{"compound": "Al3Ni7", "space_group": "C2/m", "method": "DFT-r2SCAN", "Ni 3d partial density of states at the Fermi level per eV per Ni atom": 0.66, "Al 3p partial density of states at the Fermi level per eV per Al atom": 0.17}